Computed values

[DFT-PBEsol] F3KNb3O6 (C2): atomic volume = 14.5 Å³ per atom
[r2SCAN+rVV10] chromium antimony triselenide (P2_1/m): centroid of the occupied Se 4p PDOS (E_VBM = 0) = -3.58 eV
[DFT-HSE06] ordered YHf0.5Ti1.5Ir2 (C222), +0.8% uniaxial deformation along [100]: DOS within ~0.2 eV of EF = 0.731 states/eV per atom, E_strained − E_unstrained = 0.604 meV atom⁻¹, uniaxial normal stress (compression negative) = 1.201 GPa
[DFT-r2SCAN] AsTi2Zr (Cmcm): bulk resistivity times mean free path along the axis where the product is largest = 33.5 ×10⁻¹⁶ Ω m²